Calculated properties

Formula, Symmetry, Functional, Result
BeAg₂GeS₄, "I4̄, tetragonal", SOGGA, unit cell volume (16 atoms) 303.1 Å³
LiMg₂PS, "P3m1, trigonal", r²SCAN, unit cell volume (5 atoms) 99.00 Å³; volume per atom 19.80 Å³
Ca₄Co₄B₃C, "I4mm, tetragonal", SevenNet-0 (machine-learned potential), cell volume V (24 atoms) 417.0 Å³
BiTeI, P63mc, HSE06+D3, cell volume V 213.9 Å³; number of atoms in the cell 6
Al₂SnTe, "I4̄2d, tetragonal", PBEsol, unit-cell volume (Z = 4) 479.8 Å³
Cr₆GaP, "Pm3̄, cubic", SevenNet-l3i5 (machine-learned potential), unit cell volume 92.45 Å³; number of atoms in the cell 8
Ru₂WGa, "P4/mmm, tetragonal", r²SCAN, cell volume (Z = 1) 56.20 Å³
RhCu, "P3m1, trigonal", PBEsol, unit cell volume 50.55 Å³; number of atoms in the cell 4; volume per atom 12.64 Å³
Ba2MnSnO6, P-3m1, SevenNet-l3i5 (machine-learned potential), unit-cell volume (10 atoms) 161.3 Å³; volume per atom 16.13 Å³
Y2PdGa, Amm2, vdW-DF, unit-cell volume (8 atoms) 192.7 Å³
tetragonal K₂SnBr₆, -, r²SCAN, volume of the conventional unit cell (Z = 2) 599.1 Å³
Cs₂NaPt₃RhTe₆, "R3̄m, rhombohedral", r2SCAN+rVV10, "unit-cell volume (hexagonal axes, Z = 3) 1182 Å³; volume per atom 30.32 Å³"
ZrPtNi₃Pd, "R3m, rhombohedral", EAM (force field), "unit cell volume (hexagonal axes, 18 atoms) 249.0 Å³"
YLuAl₂O₆, "I4̄2m, tetragonal", PBE, cell volume V (20 atoms) 204.2 Å³
Y₂HfNiCu₂Al₃, "Amm2, orthorhombic", r²SCAN, cell volume V 319.8 Å³; number of formula units Z 2; volume per atom 17.77 Å³
Ti2SnAsTe2, P-4m2, HSE06+D3(BJ), volume of the unit cell 117.6 Å³; number of formula units Z 1
KFeCl₄, "F4̄3m, cubic", r2SCAN+rVV10, volume of the unit cell 1761 Å³; number of formula units Z 4
BaPbCdO₂Br₂, "Cm, monoclinic", PBEsol, unit-cell volume (Z = 2) 334.6 Å³
hexagonal close-packed Lu, -, BEEF-vdW, unit cell volume (2 atoms) 58.62 Å³; volume per atom 29.31 Å³
Ba3Mg2Cu2As4, P-3m1, HSE06, cell volume 286.6 Å³; number of atoms in the cell 11
ZrHg₃, "Pm3̄m, cubic", PBEsol, conventional cell volume (Z = 1) 83.46 Å³
KAlZr₂O₆, "Pmmm, orthorhombic", SevenNet-l3i5+D3(BJ) (machine-learned potential), conventional cell volume 146.7 Å³; number of formula units Z 1; volume per atom 14.67 Å³
CePt₃Cr₄O₁₂, "Im3̄, cubic", r2SCAN+U, cell volume 417.6 Å³; number of atoms in the cell 40
GeCSi₃, "Cm, monoclinic", GFN1-xTB (tight binding), unit cell volume 353.1 Å³; number of atoms in the cell 20
AuPO₄, "C2/c, monoclinic", r²SCAN, volume of the conventional unit cell 339.4 Å³; number of formula units Z 4
Hf2TiIr9, P-3m1, PBEsol, unit cell volume 177.1 Å³; number of atoms in the cell 12
InHBr₂, "I4/mcm, tetragonal", HSE06, cell volume 458.8 Å³; number of atoms in the cell 16; volume per atom 28.68 Å³
ScInAlN₃, "P3m1, trigonal", PBEsol, cell volume 64.25 Å³; number of formula units Z 1
BaIn₄Te₃, "I4/mcm, tetragonal", r2SCAN+rVV10, cell volume V (Z = 4) 1058 Å³; volume per atom 33.05 Å³
FeCo₂, "P2/m, monoclinic", r²SCAN, unit cell volume (Z = 2) 67.44 Å³; volume per atom 11.24 Å³
bornhardtite (Co₃Se₄), -, BEEF-vdW, cell volume (Z = 8) 978.2 Å³
InAl4Sb5, R3m, MS0, cell volume V (hexagonal axes) 920.8 Å³; number of atoms in the cell 30